DFT results

Task: estimate the LDA result for GeSi4C7 (space group Amm2) (remark: doubtful: it includes the strain energy of another functional's geometry).
Answer: E$_f$ 1.03 eV atom⁻¹

Task: estimate the PET-OMAD-S (machine-learned potential) result for Al$_2$ZnV (space group I-4m2, no. 119).
Answer: E$_f$ -0.17 eV atom⁻¹